Task: estimate the r²SCAN result for YSc5In2N8 (R3m) (+3% uniaxial strain along [11-20]) (remark: doubtful).
Answer: mean electron mass 0.56 m_e

Measurements on unstrained Au (Fm-3m) find a resistivity of 2.22 μΩ cm (293 K), a resistivity of 2.3 μΩ cm (298 K) and an electron–phonon coupling constant of 0.13 (femtosecond pump-probe reflectivity).
Q: What does GGA-PBEsol give for gold (+2% biaxial strain parallel to (001), zero out-of-plane strain)?
A: The resistivity from phonons at 300 K (in the basal plane) is 3.105 μΩ cm, the resistivity from phonons at 300 K (along c) is 3.075 μΩ cm, the electron-phonon coupling constant λ is 0.205 and the electrons' mean free path at 300 K is 28.82 nm.